First-principles data

Na3ScF6 (P21/c) / PET-MAD-S 1.6 (machine-learned potential) / cell volume V (Z = 2): 257.1 Å³
NiCsO2 (I4/mcm) / r²SCAN / unit-cell volume (Z = 4): 273.3 Å³
Tl4CsF5 (P-1) / r²SCAN / cell volume V: 498.6 Å³ / number of atoms in the cell: 20
Si5Ge7 (P3) / DFT-LDA / volume of the conventional unit cell: 249.3 Å³ / number of atoms in the cell: 12
Li3NaK8P4 (Imm2) / GGA-PBEsol / volume of the unit cell (32 atoms): 885.4 Å³
Cd2SrBr6 (C2/m) / r²SCAN / conventional cell volume (Z = 2): 613.6 Å³
LaAuO3 (Pm-3m) / WC / unit-cell volume (5 atoms): 70.57 Å³
InH2F (P4/mmm) / DFT-LDA / unit cell volume (4 atoms): 59.80 Å³
ZnCdO2 (P4/nmm) / MACE-MPA-0 (machine-learned potential) / unit-cell volume: 131.0 Å³ / number of formula units Z: 2
InO2H (Pmn2_1) / r²SCAN / unit cell volume (Z = 2): 80.32 Å³ / volume per atom: 10.04 Å³
Rb3CsTeSe (I2_12_12_1) / r²SCAN / volume of the conventional unit cell (24 atoms): 1189 Å³
CuLuBaS2Te (Cmcm) / PET-OMAD-S (machine-learned potential) / unit cell volume (Z = 4): 614.8 Å³
ZnLuGe (P6_3/mmc) / SevenNet-l3i5 (machine-learned potential) / volume of the unit cell (6 atoms): 116.6 Å³
ZnSn4O8B2 (P-4) / r²SCAN / cell volume V: 257.9 Å³ / number of formula units Z: 1
Al3GaAs4 (P-43m) / HSE / volume of the unit cell: 183.2 Å³ / number of formula units Z: 1
Tl2MnFeS4 (C2) / r²SCAN / cell volume V: 398.6 Å³ / number of atoms in the cell: 16
MgSrF4 (P2_1) / GGA-PBEsol / cell volume V (72 atoms): 950.4 Å³ / volume per atom: 13.20 Å³
SnCu2 (Fm-3m) / DFT-LDA / unit cell volume (12 atoms): 204.5 Å³ / volume per atom: 17.04 Å³
AlPdCuZr (F-43m) / mBEEF / volume of the conventional unit cell: 249.9 Å³ / number of atoms in the cell: 16 / volume per atom: 15.62 Å³
Na2LiBa3SbBi2 (Amm2) / GGA-PBEsol / unit-cell volume (Z = 2): 617.9 Å³
Cu3AcCa2O6 (C2/m) / r²SCAN+rVV10 / unit-cell volume: 603.4 Å³ / number of formula units Z: 4
In2BaSi2O8 (P-3) / GGA-PBEsol / conventional cell volume (Z = 1): 218.0 Å³
Mn3NP (Cmcm) / r²SCAN (remark: doubtful) / conventional cell volume (20 atoms): 218.3 Å³
PtAgCu2 (I-4m2) / MACE-MPA-0 (machine-learned potential) / unit cell volume: 115.7 Å³ / number of formula units Z: 2 / volume per atom: 14.46 Å³